Calculated properties

* Cd1 Cl5 In1 Mn1 [C2/c]: r2SCAN+U+rVV10 shifted to the HSE06 gap refractive index (589 nm, 31° from c) 1.92, n (λ = 589 nm, E at 52° to a) 1.94, n$_b$(589 nm) 1.95
* As1 Cl1 F8 [C2/c]: r2SCAN+rVV10 shifted to the HSE06 gap n (λ = 589 nm, E at 51° to a) 1.40, n$_b$(589 nm) 1.54, refractive index (589 nm, 28° from c) 1.60
* Mo3 S4 Se4 W1 [P$\bar{6}$m2]: r2SCAN shifted to the HSE06 gap+SOC index of refraction at 589 nm for light polarized perpendicular to the c-axis 4.86, index of refraction for c-polarized light (589 nm) 3.37
* K2PbHgF6 [P4mm]: r2SCAN shifted to the HSE06 gap index of refraction at 589 nm for light polarized perpendicular to the c-axis 1.63, index of refraction for c-polarized light (589 nm) 1.62
* Ag4 Br2 Cl1 I1 [I$\bar{4}$2m]: r2SCAN+rVV10 shifted to the HSE06 gap index of refraction at 589 nm for light polarized perpendicular to the c-axis 2.10, index of refraction for c-polarized light (589 nm) 2.13
* Ag2 Ba1 F2 Sr1 Te2 [P4mm]: r2SCAN shifted to the HSE06 gap index of refraction at 589 nm for light polarized perpendicular to the c-axis 2.70, index of refraction for c-polarized light (589 nm) 2.60
* Rb7O2I3 [Cmmm]: r2SCAN+rVV10 shifted to the HSE06 gap n$_a$(589 nm) 1.81, n$_b$(589 nm) 1.87, index of refraction for c-polarized light (589 nm) 1.80
* Ba1 Ho1 I1 O6 [P312]: r2SCAN shifted to the HSE06 gap index of refraction at 589 nm for light polarized perpendicular to the c-axis 1.81, index of refraction for c-polarized light (589 nm) 1.76
* Cl2 Hf1 O6 P2 [P$\bar{3}$m1]: r2SCAN+rVV10 shifted to the HSE06 gap index of refraction at 589 nm for light polarized perpendicular to the c-axis 1.72, index of refraction for c-polarized light (589 nm) 1.77
* C$_6$H$_6$IN [P3$_2$]: r2SCAN+rVV10 shifted to the HSE06 gap index of refraction at 589 nm for light polarized perpendicular to the c-axis 2.01, index of refraction for c-polarized light (589 nm) 1.83
* H8 Sr1 Y2 [Immm]: r2SCAN shifted to the HSE06 gap n$_a$(589 nm) 2.81, n$_b$(589 nm) 3.10, index of refraction for c-polarized light (589 nm) 2.64
* Bi2 Ca4 Te1 [I$\bar{4}$2d]: r2SCAN shifted to the HSE06 gap+SOC index of refraction at 589 nm for light polarized perpendicular to the c-axis 3.81, index of refraction for c-polarized light (589 nm) 3.77
* Ce1 F6 Na1 Tl1 [P$\bar{3}$1c]: r2SCAN shifted to the HSE06 gap index of refraction at 589 nm for light polarized perpendicular to the c-axis 1.60, index of refraction for c-polarized light (589 nm) 1.58
* YAl2CmO6 [Imm2]: r2SCAN shifted to the HSE06 gap n$_a$(589 nm) 2.01, n$_b$(589 nm) 1.99, index of refraction for c-polarized light (589 nm) 2.03
* C$_{28}$H$_{20}$N$_6$ [P$\bar{1}$]: r2SCAN+rVV10 shifted to the HSE06 gap refractive index (589 nm, 29° from c) 1.55, n(589 nm) at 42° from the b axis 1.95, n (λ = 589 nm, E at 31° to a) 2.11
* Cl8 Li2 Sn1 U1 [P$\bar{1}$]: r2SCAN+U shifted to the HSE06 gap n(589 nm) at 32° from the b axis 1.77, n (λ = 589 nm, E at 37° to a) 1.85, refractive index (589 nm, 4° from c) 1.89